Calculated properties

Calculations on H$_\text{i}$ in monoclinic LaTaO$_{4}$ (P2$_{1}$/c) (in the growth that favours it most) with r²SCAN with HSE06 band edges yield a formation energy with the Fermi level at midgap of 0.05 eV. Calculations on As on Si's site in moganite (SiO2) (C2/c) (site 8f at 0.17 0.25 0.15, in the growth that favours it most) with r²SCAN with HSE06 band edges yield a formation energy with the Fermi level at midgap of 1.62 eV.